DFT results

## AgBi2 [I4/mcm, No. 140]
DFT-r2SCAN results
E_f: 0.17 eV per atom

## Lu2Au2Cd [P4/mbm, No. 127], spin polarization neglected
DFT-r2SCAN results
E_f: -0.78 eV per atom

## Zr6MoBi2 [P-62m]
DFT-r2SCAN results
E_f: -0.29 eV per atom

## CsSb3Te2 [Cm, No. 8]
r²SCAN+rVV10 results
E_f: -0.35 eV per atom

## RbSnBi [Pnma, No. 62]
DFT-PBE results
E_f: -0.26 eV per atom

## spinel magnesium indium oxide [Fd-3m, No. 227]
DFT-r2SCAN results
E_f: -2.13 eV per atom

## TlHf2Se6 [Immm, No. 71]
r²SCAN+rVV10 results
E_f: -1.11 eV per atom

## lithium tetrahydroberyllate (Li2BeH4) [I-42d, No. 122]
DFT-r2SCAN results
E_f: -0.34 eV per atom

## TiTaRe2 [Fm-3m, No. 225]
DFT-r2SCAN results
E_f: -0.51 eV per atom

## RbGeCl3 [P21/m]
DFT-HSE06 results
E_f: -1.40 eV per atom

## iron(II) bromide (FeBr2) [C2/m, No. 12]
r²SCAN+U+rVV10 results
E_f: -0.84 eV per atom
experiment: FeBr2 (P-3m1): formation enthalpy = -60.02 kcal/mol (298 K)

## Hf2TiS3Se3 [P3m1, No. 156]
MACE-MPA-0+D3(BJ) (machine-learned potential) results
E_f: -1.43 eV per atom

## LiTi3N4 [Pm-3m, No. 221]
DFT-r2SCAN results
E_f: -1.67 eV per atom

## CuMgAlCl6 [P1, No. 1]
r²SCAN+rVV10 results
E_f: -1.67 eV per atom

## ordered In0.5Ga0.5N [P-4m2, No. 115]
DFT-PBEsol results
E_f: -0.27 eV per atom

## ordered In0.5Ga0.5Se0.5S0.5 [P63mc, No. 186]
rev-vdW-DF2 results
E_f: -0.55 eV per atom

## ordered Ta0.5Nb0.5SeBr [Pmn21, No. 31]
optB86b-vdW results
E_f: -0.87 eV per atom

## ice XI (water)
DFT-PBE results
E_f: -1.05 eV per atom
experiment: H2O (ice, P63/mmc): formation enthalpy = -70.4 kcal/mol (273 K, at 0 C, from gaseous H2 and O2)

## NiCr3O6 [R3]
r²SCAN+rVV10 results
E_f: -2.15 eV per atom

## CuV3S6 [R3]
DFT-r2SCAN results
E_f: -0.96 eV per atom

## LaAuGe [P63mc, No. 186]
DFT-PBE results
E_f: -0.89 eV per atom

## vanadium diphosphide (VP2) [C2/m, No. 12]
r²SCAN+rVV10 results
E_f: -0.69 eV per atom

## NaLi2VO4 [Pmn21, No. 31]
DFT-r2SCAN results
E_f: -2.49 eV per atom

## Li2ZrSe2S [Immm, No. 71]
DFT-HSE06 results
E_f: -1.53 eV per atom

## LuPt2Si [P63/mmc, No. 194]
DFT-PBEsol results
E_f: -1.10 eV per atom

## Ba4N2Se [P2/m, No. 10]
DFT-r2SCAN results
E_f: -1.04 eV per atom

## Zr2HIBr5 [Pm]
optB86b-vdW results
E_f: -1.15 eV per atom

## CsKCr3S4 [P1, No. 1]
r²SCAN+rVV10 results
E_f: -1.08 eV per atom

## WTiTe4 [P-6m2]
rev-vdW-DF2 results
E_f: -0.32 eV per atom

## CsCaAuHg3 [P3m1, No. 156]
DFT-PBEsol results
E_f: -0.42 eV per atom

## Ca6BiAsN2 [P4/mmm, No. 123]
r²SCAN+rVV10 results
E_f: -1.29 eV per atom

## Ba11Gd4O17 [R-3m, No. 166]
DFT-r2SCAN results
E_f: -3.04 eV per atom